Zr3PdC (Cmcm), temperature: 300 by Boltzmann equation in PET-MAD, on a structure that the potential relaxed and DFT didn't (remark: without scattering by electrons; metallic, and in good metals electrons carry most of the heat; the lattice part leaves out scattering by electrons, so may be too high) → lattice thermal conductivity along b at 300 K by the Boltzmann equation in a learned potential 3.16 W/(m K), lattice thermal conductivity along c at 300 K by the Boltzmann equation in a learned potential 6.75 W/(m K)
Mn2 O6 Ti1 (P-31m), temperature: 300 by Boltzmann equation in PET-OMat, on a structure that the potential relaxed and DFT didn't (remark: without scattering by spins) → lattice thermal conductivity along b at 300 K by the Boltzmann equation in a learned potential 9.89 W/(m K), lattice thermal conductivity along c at 300 K by the Boltzmann equation in a learned potential 7.72 W/(m K)